Bi4 Se5 Te1 in Cm, monoclinic | GFN1-xTB (tight binding) | volume of the conventional unit cell: 529.7 Å³ | number of formula units Z: 2
Al1 Ga1 In8 P6 Sb4 in C2, monoclinic | PET-MAD-S 1.6 (machine-learned potential) | volume of the conventional unit cell: 1120 Å³ | number of formula units Z: 2
C1 In1 Nb1 Y1 in P63mc, hexagonal | PBE | volume of the conventional unit cell (8 atoms): 150.1 Å³
Ge2 Ru2 Th1 in I4/mmm, tetragonal | SevenNet-0 (machine-learned potential) | volume of the conventional unit cell (Z = 2): 185.6 Å³
Ge2AlTaO6 in Pmm2 | r²SCAN | volume of the conventional unit cell (Z = 1): 118.3 Å³
ZnIn2SSe3 in P1 | r²SCAN | volume of the conventional unit cell: 186.6 Å³ | number of atoms in the cell: 7
Ba3In2O5Se in P4/mmm | r²SCAN | volume of the conventional unit cell: 208.7 Å³ | number of atoms in the cell: 11
Cd1 Mg1 S2 in P3m1, trigonal | vdW-DF-C09 | volume of the conventional unit cell: 96.24 Å³ | number of formula units Z: 1
In3 Rh1 Sc3 Sn2 in P-62m, hexagonal | r²SCAN | volume of the conventional unit cell (Z = 1): 197.2 Å³
Al2 As2 B2 P1 Sb1 in P1, triclinic | PET-MAD-S 1.6 (machine-learned potential) | volume of the conventional unit cell (16 atoms): 299.7 Å³ | volume per atom: 18.73 Å³
Ba1 La2 O8 Te1 in P-1, triclinic | r²SCAN | volume of the conventional unit cell: 219.1 Å³ | number of formula units Z: 1
Cu2 Mg1 S6 Sr2 Ti1 in P21/c, monoclinic | r²SCAN+rVV10 | volume of the conventional unit cell: 458.4 Å³ | number of formula units Z: 2
Cu1 Ni6 Ta1 in P-6m2, hexagonal | PBEsol | volume of the conventional unit cell: 90.17 Å³ | number of atoms in the cell: 8
IrNi5Au2 in Immm | PBEsol | volume of the conventional unit cell: 200.9 Å³ | number of atoms in the cell: 16
W2TaReS8 in P-6m2 | PBE+D3(BJ) | volume of the conventional unit cell: 212.2 Å³ | number of formula units Z: 1
Mg1 O4 Ta2 in Pnnm, orthorhombic | r²SCAN | volume of the conventional unit cell: 155.3 Å³ | number of atoms in the cell: 14
Mg1 P4 Si2 Zn1 in Pc, monoclinic | r²SCAN+rVV10 | volume of the conventional unit cell (16 atoms): 317.3 Å³ | volume per atom: 19.83 Å³
Br2 I1 Rb1 in P63/mmc, hexagonal | HSE06 | volume of the conventional unit cell: 445.4 Å³ | number of formula units Z: 2
Ba2 Cu1 O6 Se1 in Fm-3m, cubic | r²SCAN | volume of the conventional unit cell: 505.3 Å³ | number of atoms in the cell: 40
beta-pyrochlore RbOs2O6 | PET-OMAD-S (machine-learned potential) | volume of the conventional unit cell: 1033 Å³ | number of formula units Z: 8 | volume per atom: 14.35 Å³
Cr1 Mn1 Rb1 S2 in I-4m2, tetragonal | r²SCAN | volume of the conventional unit cell: 245.3 Å³ | number of atoms in the cell: 10
Ti2Co2Pd2GaAl in P-4m2 | PBEsol | volume of the conventional unit cell: 107.1 Å³ | number of formula units Z: 1
Ni1 Si1 Ta1 in F-43m, cubic | HISS | volume of the conventional unit cell (Z = 4): 175.6 Å³
Ga3 In1 P4 in R3m, rhombohedral | GFN1-xTB (tight binding) | volume of the conventional unit cell (hexagonal axes): 555.6 Å³ | number of atoms in the cell: 24